| crystal | symmetry | system | theory | remark | result |
|---|---|---|---|---|---|
| BaAuScSe2S | Cmcm | - | r2SCAN shifted to the HSE06 gap | - | computed onset above band gap 0.30 eV; onset of direct absorption at 10 per μm 2.95 eV; direct absorption at 589 nm 1.3 per μm; efficiency of an ideal solar cell 0.5 μm thick by direct absorption 17.6 % |
| Y2Hf3ZrRh6 | I4mm | - | DFT (PBEsol) | - | volume 18.0 Å³ per atom |
| Bi4Ru6O19 | P1 | - | r2SCAN meta-GGA | - | computed least direct gap 0.23 eV |
| MgCdSi2P4 | I-4 | - | r2SCAN meta-GGA | - | shear modulus 40.2 GPa; Young's modulus 104 GPa; Poisson ratio 0.29; density 3.12 g/cm³; hydrostatic bulk modulus 80.8 GPa; universal anisotropy index 0.86 |
| V3W2 | C2/m | - | r2SCAN meta-GGA | - | states at the Fermi level 1.06 per eV per atom |
| Mg2HfO4 | C2/m | substitutional N impurity at the O site (NO), site multiplicity 4, Wyckoff letter i, coordinates 0.45, 0, 0.21 | HSE06 hybrid DFT | - | transition level above valence band (+1/0) 1.00 eV; transition level below conduction band (+1/0) 4.48 eV; transition level above valence band (0/-1) 2.33 eV; transition level below conduction band (0/-1) 3.15 eV |
| Ba2In5P5 | Pnma | substitutional As impurity at the P site (AsP), growth environment most conducive to this defect, lattice site 4c (0.08, 0.25, 0.44) | r2SCAN+rVV10 with HSE06 band edges | - | formation energy with Fermi level at valence band top (charge 0) 0.03 eV |
| tetragonal Ta2Se(001) on top of cubic Ag2O(100) | - | - | r2SCAN+rVV10 with HSE06 band edges | this method failed a lab check: a barrier's change between two metals on one substrate | electron barrier 0.165 eV; hole barrier 0.866 eV |
| Mg2NiGe2 | C2/m | - | r2SCAN meta-GGA | - | elastic constant (C11) 140 GPa; elastic constant (C12) 42.4 GPa; elastic constant (C13) 75.1 GPa; elastic constant (C22) 164 GPa; elastic constant (C23) 54.6 GPa; elastic constant (C33) 122 GPa |
| PdIrVS4 | Imma | - | HSE06 hybrid DFT | - | computed band gap 0.00 eV |
| ScTi2N2 | Immm | - | r2SCAN meta-GGA | - | density 4.54 g/cm³; energy above competing phases 49 meV/atom; cohesive energy 6.29 eV/atom; states at Fermi level 0.51 per eV per atom |
| MgMnTa2Se6 | P3 | - | r2SCAN+rVV10 | the magnetic order is undecided | largest atomic moment 4.39 μB; magnetisation 0.13 T; size of the spin polarisation at Fermi level 22 %; lead of parallel spins over the best other order -2 meV per magnetic atom |
| Y2WO6 | P2/c | hole transport | HSE06 + spin-orbit coupling | The holes are so heavy that they may hop rather than move in bands, which the calculation assumes | Seebeck coefficient at 900 K (doping 1e+18 per cm³) 846 μV/K; Seebeck coefficient at 900 K (doping 1e+19 per cm³) 648 μV/K; Seebeck coefficient at 900 K (doping 1e+20 per cm³) 449 μV/K; Seebeck coefficient at 900 K (doping 1e+21 per cm³) 252 μV/K |
| Hf2S | P-3m1 | - | HSE12s | - | volume 19.3 Å³ per atom |
| Sc2CoPd | P4/mmm | - | r2SCAN meta-GGA | - | wavelength (dip in reflectance) 550 nm; reflectance (dip in reflectance) 38 % |
| Ca2Co5Ge4 | Fmmm | - | r2SCAN meta-GGA | - | formation energy -0.24 eV per atom |
| Pt5SnSb | P4/mmm | at a pressure of 6 GPa | r2SCAN meta-GGA | - | density of states within about 0.2 eV of the Fermi level 0.390 states/eV per atom |
| IrF3 | R-3c | substitutional O impurity at the F site (OF) | DD-RSH-CAM | - | transition level above valence band (0/-1) 3.64 eV; transition level below conduction band (0/-1) 1.30 eV |
| YbBi2O4Br | P4/mmm | - | r2SCAN meta-GGA | without LO-TO splitting | highest zone-center phonon frequency 546 cm⁻¹ |
| S4N2 | P42nm | - | r2SCAN+rVV10 | - | nearest neighbours (N–S) 1.57 Å; nearest neighbours (S–S) 2.07 Å |
| LaCrSi3 | P63/mmc | - | r2SCAN meta-GGA | - | net magnetic moment 0.36 μB per atom |
| Sr3CaV4O12 | Cm | - | HSE06 hybrid DFT | - | sizes of the largest moments within atomic spheres (V) 0.77 μB |
| EuNpO3 | Pnma | - | r2SCAN+U | - | electrons per atom (filled shells, Np 5f) 3.8; band centre from the valence band top (filled shells, Np 5f) -2.44 eV; electrons per atom (filled shells, O 2p) 4.7; band centre from the valence band top (filled shells, O 2p) -4.94 eV |
| LaCoTeO6 | P312 | - | r2SCAN+U | - | formation energy -2.06 eV per atom |
| La2YPd2AgIn3 | Amm2 | - | r2SCAN meta-GGA | - | permittivity at 633 nm (ε1) -0.41; permittivity at 633 nm (ε2) 20 |
| Mg2Al2Po5 | P-3m1 | - | r2SCAN+rVV10 | - | mean electron effective mass 0.07 electron masses |
| CaTa4O11 | P6322 | Ca 2p core level, reference: calcium, in space group 225 | r2SCAN meta-GGA | - | binding energy from the valence band top 344.37 eV; binding energy shift -1.83 eV; initial state part of the shift -4.44 eV; screening part of the shift 2.61 eV |
| a-Ca0.6Ga0.4O1.2 in contact with monolayer MoS2 | - | - | r2SCAN meta-GGA | a learned potential made the glass; this method failed its lab check | insulator density 3.643 g/cm³; insulator's optical permittivity 3.181 |
| BaPd4In2 | I4/mcm | - | r2SCAN meta-GGA | - | width of hyperbolic range 0.00 eV; mean interband ε2 from 800 to 2500 nm 27 |
| Sr2Sb2O7 | Imma | (001) plane strained biaxially by -2.4% | r2SCAN meta-GGA | - | lowest optical phonon at the zone centre (negative if imaginary) 51.71 cm⁻¹; mean electronic relative permittivity 3.636; long-wavelength refractive index (mean over directions) 1.907 |
| Ca2SiS4 | Pnma | interstitial S | r2SCAN with HSE06 band edges | - | emission width at 300 K (hole capture at charge -2) 0.47 eV |
| LiNi3O4 | C2/m | start: r²SCAN+U | spin-polarised G₀W₀@r2SCAN+U (with PBEsol+U's spin-orbit coupling added) | - | splitting of the conduction edge between the spins by G0W0 from r2SCAN+U with spin-orbit coupling 1.45 eV; margin from the conduction edge up to the lowest empty d level by G0W0 from r2SCAN+U with spin-orbit coupling 0.00 eV |